DFT results

- sillenite-type Bi$_{12}$GeO$_{20}$, H interstitial: r2SCAN with HSE06 band edges ε(-/+) − E$_{v}$ 2.90 eV, E$_{c}$ − ε(-/+) 0.73 eV
- BiSiSe$_{3}$ in #148, vacancy on the Bi sublattice: HSE06 hybrid DFT ε(3-/2-) − E$_{v}$ 0.20 eV, E$_{c}$ − ε(3-/2-) 1.10 eV
- FrScSe$_{2}$O$_{8}$ in #147, F-on-O substitution, crystallographic site 2d, x/a = 1/3, y/b = 2/3, z/c = 0.13: r2SCAN with HSE06 band edges ε(-/0) − E$_{v}$ 3.12 eV, E$_{c}$ − ε(-/0) 3.09 eV
- ordered Ga$_{0.25}$Al$_{0.75}$N in #31, Mg-on-Ga substitution: r2SCAN with HSE06 band edges (remark: further charges may be stable) ε(-/0) − E$_{v}$ 0.92 eV, E$_{c}$ − ε(-/0) 4.05 eV
- SnSiSe3 in P21/c, Al on Si's site: HSE06 hybrid DFT (remark: further charges may be stable) ε(-/0) − E$_{v}$ 0.16 eV, E$_{c}$ − ε(-/0) 2.05 eV
- rutile SnO$_{2}$, S-on-O substitution: DD-RSH-CAM ε(0/+) − E$_{v}$ 1.87 eV, E$_{c}$ − ε(0/+) 2.27 eV
- HfSiO4 in I41/amd, P on Si's site next to P on Si's site: PBE0 ε(0/2+) − E$_{v}$ 5.86 eV, ε(2-/0) − E$_{v}$ 6.43 eV
- AgInSeS in Cc, F on S's site: HSE06 hybrid DFT ε(0/+) − E$_{v}$ 1.21 eV, E$_{c}$ − ε(0/+) 0.01 eV
- ordered MgSiAs$_{0.5}$P$_{1.5}$ in #5, vacancy on the Mg sublattice: DD-RSH-CAM (remark: further charges may be stable) ε(3+/4+) − E$_{v}$ 0.35 eV, E$_{c}$ − ε(3+/4+) 1.74 eV, ε(0/3+) − E$_{v}$ 0.43 eV, E$_{c}$ − ε(0/3+) 1.67 eV, ε(-/0) − E$_{v}$ 0.75 eV, E$_{c}$ − ε(-/0) 1.34 eV
- ZB GaAs, pair made of a Te-on-As substitution and a Ga-on-As antisite: HSE06 hybrid DFT ε(0/+) − E$_{v}$ 0.24 eV, E$_{c}$ − ε(0/+) 1.11 eV, ε(-/0) − E$_{v}$ 0.52 eV, E$_{c}$ − ε(-/0) 0.83 eV
- K2NiF4-type CdRb$_{2}$Cl$_{4}$, native Cl interstitial: r2SCAN+rVV10 with HSE06 band edges ε(0/+) − E$_{v}$ 1.24 eV, E$_{c}$ − ε(0/+) 3.34 eV, ε(-/0) − E$_{v}$ 1.49 eV, E$_{c}$ − ε(-/0) 3.09 eV
- orthorhombic InLaO$_{3}$, F-on-O substitution, 4c lattice site at (0.46, 0.25, 0.61) in reduced coordinates: HSE06 hybrid DFT ε(0/+) − E$_{v}$ 4.29 eV, E$_{c}$ − ε(0/+) 0.01 eV
- ZrY$_{2}$CaO$_{6}$ in #146, N-on-O substitution, site 9b, x/a = 0.01, y/b = 0.37, z/c = 0.78: HSE06 hybrid DFT ε(2+/3+) − E$_{v}$ 1.48 eV, E$_{c}$ − ε(2+/3+) 4.75 eV, ε(-/0) − E$_{v}$ 2.36 eV, E$_{c}$ − ε(-/0) 3.87 eV
- ε-Bi$_{2}$O$_{3}$, H interstitial: HSE06 hybrid DFT ε(-/+) − E$_{v}$ 2.88 eV, E$_{c}$ − ε(-/+) 0.39 eV
- 4H-SiC in P63mc, Mg on Si's site next to vanadium (V, which isn't a vacancy) on Si's site: HSE06 hybrid DFT (remark: at or just beyond a band edge in HSE06) ε(3-/2-) − E$_{v}$ 3.22 eV, E$_{c}$ − ε(3-/2-) -0.08 eV
- Na$_{2}$Se$_{3}$ in #62, Cl-on-Se substitution, 4c lattice site at (0.25, 0.25, 0.84) in reduced coordinates: r2SCAN with HSE06 band edges (remark: further charges may be stable) ε(-/+) − E$_{v}$ 0.40 eV, E$_{c}$ − ε(-/+) 1.00 eV